Simulation summary

compound  space group  method  result
γ′-Cu3Al  -  DFT (r2SCAN)  conventional cell volume 96.64 Å³; number of atoms in the cell 8
Ru2SbAsS2  P21, no. 4  PET-OMAD-S (machine-learned potential)  conventional cell volume (12 atoms) 205.1 Å³
SbGaO2S  P4mm  PBEsol+D3(BJ)  conventional cell volume 75.86 Å³; number of atoms in the cell 5; volume per atom 15.17 Å³
Li2VTeO6  P1, no. 1  r2SCAN+U  conventional cell volume (Z = 1) 106.7 Å³; volume per atom 10.67 Å³